Calculated properties

## β-molybdenum diboride, scandium at the molybdenum position, 1 in 8
HSE06 results
N(E) within ~0.4 eV of E_F: 0.199 states/eV per atom

## TiNbZn6 (P4/mmm)
r2SCAN results
d ln M/d ln V: 5.37
modulus of hydrostatic compression: 120 GPa

## N5Sc3W (C2/m, #12)
r2SCAN results
ρ_calc: 5.90 g cm⁻³
atomization energy per atom: 6.40 eV atom⁻¹

## ordered ScTe0.75Se0.25 (Cmmm, #65)
r2SCAN results
remark: metallic, and in good metals electrons carry most of the heat
ratio of bulk modulus to shear modulus: 2.14
v_l: 4.58 km s⁻¹
transverse wave speed c_T: 2.45 km s⁻¹
Debye sound velocity v_D: 2.74 km s⁻¹
Debye temperature: 282 K
minimum phonon thermal conductivity: 0.63 W/m·K

## Al12Pt7Sc2 (P-6, #174)
r2SCAN results
lightness (L*): 81
redness (a*): 0.00
CIELAB b*: 3
C* value in CIELAB color space: 3

## P4/nmm ZrSiS(001) on Fd-3m Lu2Ti2O7(100)
r²SCAN+rVV10 results
remark: this method failed a lab check: work of separation
interface separation energy: 1.09 J m⁻²

## IrLa8Pt2Rh (P2/m, #10)
r2SCAN results
C44: 5.9 GPa
C55: 16.0 GPa
C66: 23.4 GPa
C15: -4.2 GPa
C25: -0.8 GPa
C35: 1.3 GPa

## BCa2Pt6Zn (R-3m, #166)
r2SCAN results
5d orbital population per Pt atom (occupied states): 9.1
mean energy of the filled platinum 5d states measured from the Fermi level: -2.99 eV
3d orbital population per Zn atom (occupied states): 10
mean energy of the filled zinc 3d states measured from the Fermi level: -7.13 eV
2p orbital population per B atom (occupied states): 2.7
mean energy of the filled boron 2p states measured from the Fermi level: -5.15 eV

## AsCoO4 (I41md, #109)
r²SCAN+U results
rms vibrational amplitude of cobalt along a single axis at T = 298 K: 0.046 angstrom
rms vibrational amplitude of arsenic along a single axis at T = 298 K: 0.049 angstrom
rms vibrational amplitude of oxygen along a single axis at T = 298 K: 0.064 angstrom

## Ca2Pd5Zn12 (R-3m, #166)
r2SCAN results
4d orbital population per Pd atom (occupied states): 9.6
mean energy of the filled palladium 4d states measured from the Fermi level: -3.21 eV
3d orbital population per Zn atom (occupied states): 10
mean energy of the filled zinc 3d states measured from the Fermi level: -7.51 eV

## cesium hexafluoroaurate (R-3, #148)
TASK results
theoretical E_g (direct): 2.975 eV

## BaF8La2 (P4/mmm, #123)
r²SCAN + spin-orbit coupling results
VB spin splitting: 0.00 meV
α (VB spin splitting): 0.00 eV Å
spin-orbit-induced spin splitting in the conduction band: 0.00 meV
linear spin-splitting coefficient of the conduction band: 0.00 eV Å